- SbBO₃ (space group Cc, #9): r²SCAN+rVV10 nearest-neighbour B–O distance 1.37 Å, nearest-neighbour Sb–O distance 1.99 Å
- La₂NBr₂F (space group Ibam, #72), O on the F site: DD-RSH-CAM (remark: further charges may be stable) (0/−) thermodynamic transition level above the valence band edge 1.12 eV, (0/−) thermodynamic transition level below the conduction band edge 3.44 eV
- Ga₃Sr₃Si (space group C2/m, #12): DFT-r2SCAN plasma frequency ωp 2.52 eV, RMS Fermi velocity 3.98 ×10⁵ m/s, ρλ 32.9 ×10⁻¹⁶ Ω m², minimum plasma energy ħω_p 1.16 eV, maximum plasma energy ħω_p 3.90 eV, figure of merit ρλ along the optimal transport axis 14.1 ×10⁻¹⁶ Ω m²
- MoLu₂O₆(1 0 1) slab (space group I4̄2m, #121), LuO-terminated, with O beneath, from the bulk band edges: DFT-r2SCAN VBM depth below vacuum 7.05 eV
- AgMg₈Sc₂ (space group P4/mmm, #123): DFT-r2SCAN plasma frequency ωp 4.03 eV, RMS Fermi velocity 5.30 ×10⁵ m/s, ρλ 17.0 ×10⁻¹⁶ Ω m², minimum plasma energy ħω_p 3.68 eV, maximum plasma energy ħω_p 4.19 eV, figure of merit ρλ along the optimal transport axis 15.5 ×10⁻¹⁶ Ω m²
- YCsGeCl₆ (space group P312, #149): r²SCAN+rVV10 density 2.70 g cm⁻³
- In₃Hg₂CeCl₆ (space group C2/m, #12): DFT-HSE06 calculated electronic band gap 0.00 eV
- PdS₂ monolayer supported on NbN (100): r²SCAN+rVV10 (remark: the sheet didn't stay whole) equilibrium interlayer distance deq 2.51 Å, work function Φ of the contact 3.13 eV
- Pt₂PuGeH (space group Cmcm, #63): DFT-r2SCAN nearest-neighbour Pt–H distance 1.77 Å, nearest-neighbour Pt–Ge distance 2.52 Å, nearest-neighbour Pu–H distance 2.77 Å
- Hg₁₀NiEu₂ (space group I4/mmm, #139): PBE+U heat of formation -0.14 eV/atom
- Rh₂RuCuTi₈ (space group I4/mmm, #139): PET-MAD-S 1.6 (machine-learned potential) lowest zone-center optical phonon frequency (negative if imaginary) 103.9 cm^-1
- PaPdPbSe₃ (space group P2₁/m, #11): r²SCAN+rVV10 modulus of the Pa atomic spin moment with SO coupling 0.79 Bohr magnetons